Simulation summary

DFT (PBEsol) gives VGaPb4O8 in #65 (at 2 GPa) (remark: doubtful) an average electron effective mass of 1.32 m₀.
hybrid DFT (HSE06) predicts that In3VO7 in R3m (-2% biaxial strain in the (0001) plane) has a cell length a of 8.493 Å, a lattice parameter c of 7.686 Å, a mass per unit volume of 5.264 g/cc, a mean distance to the closest neighbouring atom of 1.882 Å, a minimum distance from In to its nearest neighbors of 2.037 Å and a longest In bond length in the first coordination shell of 2.281 Å.